Computed values

Crystal, Space group, Method, Remark, Result
LiCrSnS4, "Imma, #74", r2SCAN shifted to the HSE06 gap, -, calculated absorption threshold measured from the band-gap energy 0.40 eV; direct-transition absorption onset at α = 10 × 10⁴ cm⁻¹ 2.86 eV; direct-transition absorption coefficient α(589 nm) 0.71 per μm; ideal solar cell efficiency for a 0.5 μm thick absorber with direct absorption only 16.9 %
Ba5In4Sb6, Pmmn, r2SCAN+rVV10 shifted to the HSE06 gap, -, calculated absorption threshold measured from the band-gap energy 0.34 eV; direct-transition absorption onset at α = 10 × 10⁴ cm⁻¹ 1.67 eV; direct-transition absorption coefficient α(589 nm) 32 per μm; ideal solar cell efficiency for a 0.5 μm thick absorber with direct absorption only 19.6 %
Tl4Sm3DyS8, "R-3m, #166", r2SCAN+rVV10 shifted to the HSE06 gap, 4f levels left out, calculated absorption threshold measured from the band-gap energy 0.94 eV; direct-transition absorption onset at α = 10 × 10⁴ cm⁻¹ 3.76 eV; direct-transition absorption coefficient α(589 nm) 0.00 per μm; ideal solar cell efficiency for a 0.5 μm thick absorber with direct absorption only 2.7 %
FrYPo2, "P6_3/mmc, #194", r2SCAN shifted to the HSE06 gap + spin-orbit coupling, -, calculated absorption threshold measured from the band-gap energy 0.42 eV; direct-transition absorption onset at α = 10 × 10⁴ cm⁻¹ 1.86 eV; direct-transition absorption coefficient α(589 nm) 25 per μm; ideal solar cell efficiency for a 0.5 μm thick absorber with direct absorption only 20.5 %
BaCuSbTe3, "P2_1/m, #11", r2SCAN+rVV10 shifted to the HSE06 gap, -, calculated absorption threshold measured from the band-gap energy 0.46 eV; direct-transition absorption onset at α = 10 × 10⁴ cm⁻¹ 2.08 eV; direct-transition absorption coefficient α(589 nm) 11 per μm; ideal solar cell efficiency for a 0.5 μm thick absorber with direct absorption only 20.6 %
Ca2AgSbO6, P21/m, r2SCAN shifted to the HSE06 gap, -, calculated absorption threshold measured from the band-gap energy 0.03 eV; direct-transition absorption onset at α = 10 × 10⁴ cm⁻¹ 2.04 eV; ideal solar cell efficiency for a 0.5 μm thick absorber with direct absorption only 26.6 %
ZnGa2Se3S, "P1, #1", r2SCAN shifted to the HSE06 gap, -, calculated absorption threshold measured from the band-gap energy 0.04 eV; direct-transition absorption onset at α = 10 × 10⁴ cm⁻¹ 3.57 eV; direct-transition absorption coefficient α(589 nm) 0.00 per μm; ideal solar cell efficiency for a 0.5 μm thick absorber with direct absorption only 7.8 %
RbPaBi2, R-3m, r2SCAN+rVV10 shifted to the HSE06 gap, -, calculated absorption threshold measured from the band-gap energy 0.32 eV; direct-transition absorption onset at α = 10 × 10⁴ cm⁻¹ 1.68 eV; direct-transition absorption coefficient α(589 nm) 25 per μm; ideal solar cell efficiency for a 0.5 μm thick absorber with direct absorption only 23.3 %